DFT results

Calculations on InGaBiI (space group P63mc, No. 186) with PBEsol yield a volume per atom of 35.4 Å^3/atom. Calculations on K2NaBiBr6 (space group P21/c, No. 14) with r2SCAN yield a calculated Eg (direct) of 3.89 eV. Calculations on dimanganese silicate (space group Pmn21, No. 31) with r2SCAN yield a largest site-resolved magnetic moment of 4.00 μ_B, a saturation magnetisation μ_0M_s of 0.00 T and a magnetic energy difference ΔE = E_other − EFM (lowest-energy other order) of -73.3 meV per magnetic atom. In experiments on Mn2SiO4 (tephroite, Pnma), the ordered moment is 4.33 μB (single crystal, for Mn, 20 K, M2 site, antiferromagnetic component, in applied magnetic field, polarized neutron diffraction). With r2SCAN, we obtain for TiSiSe (space group P4/nmm, No. 129) (remark: doubtful: it relaxed to a cell whose proportions differ from the given one's by over 8%) a volume per atom of 17.0 Å^3/atom. Calculations on Cs3NaGe4 (space group Cmcm, No. 63) with HSE06 yield a calculated band gap Eg of 1.59 eV. With PBEsol, we obtain for Ca2ZnP2 (space group I4/mmm) a lowest zone-centre optic mode frequency (negative when imaginary) of 63.90 1/cm. With HSE06, we obtain for YInBr4 (space group I41/a, No. 88) a calculated Eg (direct) of 3.87 eV. With PBE+U, we obtain for CoFeF6 (space group P21/c) a mass density of 3.45 g/cm3. With r2SCAN, we obtain for TlAlW2O8 (space group P-3m1, No. 164) a volume per atom of 16.6 Å^3/atom. With B3LYP, we obtain for Li3As (space group P63/mmc) a calculated smallest direct gap of 3.177 eV. Calculations on a Cl_{O} center (next to 2 Ir and 1 Ru) in RuIrO4 (space group Cmmm, No. 65) (doped at 1 in 16, biaxially strained by -1.5% in the (100) plane (tetragonal {110})) with PBEsol yield a substitution energy of 2.99 eV. With PBEsol, we obtain for cubic dirubidium sulfide (at 2 GPa) a lowest zone-centre optic mode frequency (negative when imaginary) of 93.87 1/cm, a κl,avg (300 K) of 4.560 W/m-K and a κl,avg (300 K, no isotope scattering) of 4.601 W/m-K.